Calculated properties

Crystal, Symmetry, Theory, Result
Zr6C5, C2/m, PET-MAD-S 1.6 (machine-learned potential), unit cell volume (Z = 2) 317.2 Å³; volume per atom 14.42 Å³
Bi4O7, P-1, r2SCAN+rVV10, unit cell volume (Z = 2) 338.6 Å³
CaFeGe2, Cmcm, DFT-r2SCAN, unit cell volume 309.8 Å³; number of atoms in the cell 16
MgBe5S2Te4, P3m1, DFT-r2SCAN, unit cell volume (12 atoms) 256.8 Å³
Ruddlesden-Popper SrLa2Al2O7, -, r2SCAN+rVV10, unit cell volume (Z = 2) 287.3 Å³; volume per atom 11.97 Å³
Ti2Pd2InGa, P-6m2, PET-OMAD-S (machine-learned potential), unit cell volume 95.18 Å³; number of formula units Z 1
PtCd5, P-62m, DFT-PBEsol, unit cell volume (6 atoms) 112.3 Å³; volume per atom 18.72 Å³
Er3Ru2Ge2Si, Cmcm, DFT-r2SCAN, unit cell volume (Z = 4) 616.3 Å³
Ge2ON2, Pbcn, DFT-r2SCAN, unit cell volume (Z = 4) 276.2 Å³
Pt4I3Br5, P1, PET-OMat-S (machine-learned potential), unit cell volume (12 atoms) 432.8 Å³; volume per atom 36.07 Å³
Cu2HgSn2O4, P21/c, r2SCAN+rVV10, unit cell volume (72 atoms) 947.5 Å³; volume per atom 13.16 Å³
Zn2SeTe, P3m1, Stillinger-Weber (force field), unit cell volume (4 atoms) 102.6 Å³